Q: What does r²SCAN give for the 119Sn Mössbauer spectrum of ZrIrSn (P-62c)?
A: The Sn isomer shift δ (vs. CaSnO3 or SnO2) is 1.45 mm/s, the electric quadrupole splitting at the tin nucleus is 0.48 mm/s, the tin electric field gradient (V_zz) is 4.97 ×10²¹ V/m² and the asymmetry parameter η of the Sn EFG tensor is 0.99.